First-principles data

| formula | symmetry | theory | net spin moment [Bohr magnetons per atom] |
|---|---|---|---|
| CaH6KRh | F-43m | r2SCAN | 0.00 |
| As4OsSn4 | P1 | r2SCAN | 0.00 |
| TiMn2Si6 | C222 | PBE | 0.00 |
| H2Mn2Pd | I4/mmm | r2SCAN | 0.00 |
| GaTh | Pnma | PBE | 0.00 |
| BC3Ca2N3 | Imm2 | r2SCAN | 0.00 |
| CoIrRe4 | Amm2 | r2SCAN | 0.00 |
| CrW | Pm-3m | PBE | 0.00 |